DFT results

| formula | space group | functional | result |
|---|---|---|---|
| NbAl | C2/m | PET-OMat-S (machine-learned potential) | unit-cell volume 67.82 Å³; number of formula units Z 2 |
| NiIrGe | No. 129 | SevenNet-l3i5 (machine-learned potential) | unit-cell volume (Z = 2) 80.88 Å³ |
| Co3Au | Pm-3m | r2SCAN meta-GGA | unit-cell volume (4 atoms) 50.69 Å³; volume per atom 12.67 Å³ |
| Zr3Cu6Ga5 | Immm | r2SCAN meta-GGA | unit-cell volume 420.3 Å³; number of formula units Z 2; volume per atom 15.01 Å³ |